| Crystal | Symmetry | System | Method | Remark | Result |
|---|---|---|---|---|---|
| RuCuZn2 | Fm-3m | (110) surface, 8.3 Å film | rev-vdW-DF2 | doubtful: it includes the strain energy of another functional's geometry | surface energy per unit area 1.6 J m-2 |
| LaFeNi2 | P63/mmc | - | r²SCAN | - | calculated bandgap 0.0 eV |
| Hf2ZrPd3Zn6 | Imm2 | - | GGA-PBEsol | without LO-TO splitting | maximum zone-center phonon frequency (no LO-TO splitting) 220 1/cm |
| Ba3SrZn2W2O12 | R3m | F on O's site, site 9b at 0.17 0.83 0.58, in the growth that favours it most | r2SCAN with HSE06 band edges | further charges may be stable | formation energy at the VBM for charge state +1 -2.49 eV; formation energy at the VBM for charge state 0 1.18 eV |
| tetragonal zircon BiVO4 | I41/amd | - | r²SCAN | - | formation energy from the elements -2.1 eV atom⁻¹ |
| Fe6Ge2Si | P-62m | - | r²SCAN | - | imaginary part of the interband dielectric function at 3 eV 12; imaginary part of the interband dielectric function at 5 eV 9.0 |
| Li2Zn4O5 | Pnnm | - | r²SCAN | - | modulus of rigidity (G) 44 GPa; elastic modulus 119 GPa |
| C12H14N2O5 | P-1 | - | r2SCAN+rVV10 shifted to the HSE06 gap | - | long-wavelength refractive index 1.72; clamped-ion dielectric permittivity ε(∞) 2.97; 589 nm refractive index 1.77; long-wavelength birefringence 0.345; birefringence at 589 nm 0.402; V-number 21 |
| Rb2OsO2F4 | C2/m | - | DD-RSH-CAM | - | calculated bandgap 6.4 eV |
| CaBe4CN2 | Amm2 | - | r²SCAN | - | D_calc 2.87 g/cm^3; decomposition energy ΔEd (compound minus competing phases) 37 meV/atom; E_coh 5.18 eV atom⁻¹ |
| MgSn2O3 | Pnma | Mg-site Li | r2SCAN with HSE06 band edges | - | (0/−) thermodynamic transition level above the valence band edge 0.04 eV; (0/−) thermodynamic transition level below the conduction band edge 1.59 eV |
| Ba3Sn5 | Cmcm | - | r2SCAN with the coupling to phonons | - | γ (r2SCAN) 13.57 mJ/(mol K²) |
| CoTi2S4 | C2/m | - | r²SCAN | - | calculated bandgap 0.0 eV |
| CdTi2C | R-3m | - | PET-OMat-S (machine-learned potential) | - | VRH shear modulus G 66.85 GPa; Hill Young's modulus EH 167.6 GPa; C11 254.4 GPa; C12 66.29 GPa; C13 47.58 GPa; C33 199.7 GPa |
| Sr2Ag3ZnSn4 | P-4m2 | - | r²SCAN | - | density of states at the Fermi level with spin-orbit coupling 0.34 per eV per atom |
| MgIn2Se2S2 | R-3m | - | r2SCAN+rVV10, averaged at 300 K | - | average hole effective mass 2.72 mₑ |